Simulation summary

δ-niobium dihydride, +2.4% [001] uniaxial strain / RPBE / bulk resistivity × MFP, basal plane: 8.544 10⁻¹⁶ Ω m² / ρ × λ parallel to the c axis: 7.332 10⁻¹⁶ Ω m²
NbC2 (niobium dicarbide) (P6/mmm) / DFT-r2SCAN / bulk resistivity × MFP, basal plane: 4.630 10⁻¹⁶ Ω m² / ρ × λ parallel to the c axis: 4.174 10⁻¹⁶ Ω m²
NiCuAl3 (P3m1) / DFT-PBEsol / bulk resistivity × MFP, basal plane: 13.17 10⁻¹⁶ Ω m² / ρ × λ parallel to the c axis: 18.00 10⁻¹⁶ Ω m² / Poisson's ratio ν_H in the Hill approximation: 0.225 / longitudinal sound speed in the polycrystalline material: 7.142 km/s / isotropic aggregate V_S: 4.256 km/s / elastic-constant Debye temperature T_D: 582.8 K
TiH2 (titanium(II) hydride) (I4/mmm), lattice fixed to that of ZrH2 / DFT-PBEsol / bulk resistivity × MFP, basal plane: 21.28 10⁻¹⁶ Ω m² / ρ × λ parallel to the c axis: 18.65 10⁻¹⁶ Ω m²
W (wolfram) (Im-3m), (111) in-plane biaxial strain of +2%, no out-of-plane cell relaxation / DFT-PBEsol / bulk resistivity × MFP, basal plane: 8.680 10⁻¹⁶ Ω m² / ρ × λ parallel to the c axis: 8.483 10⁻¹⁶ Ω m² / strain energy: 27.87 meV atom⁻¹ / average of the two in-plane principal stresses (tension taken as positive): 13.51 GPa
hcp metallic silver (P63/mmc) / DFT-r2SCAN / bulk resistivity × MFP, basal plane: 8.288 10⁻¹⁶ Ω m² / ρ × λ parallel to the c axis: 8.838 10⁻¹⁶ Ω m²
WVGeSi3 (P4mm) / DFT-PBEsol / bulk resistivity × MFP, basal plane: 16.12 10⁻¹⁶ Ω m² / ρ × λ parallel to the c axis: 45.99 10⁻¹⁶ Ω m² / Poisson's ratio ν_H in the Hill approximation: 0.174 / longitudinal sound speed in the polycrystalline material: 7.141 km/s / isotropic aggregate V_S: 4.484 km/s / elastic-constant Debye temperature T_D: 619.8 K
TiRhAl2 (P4/mmm) / PW91 / bulk resistivity × MFP, basal plane: 8.812 10⁻¹⁶ Ω m² / ρ × λ parallel to the c axis: 15.78 10⁻¹⁶ Ω m²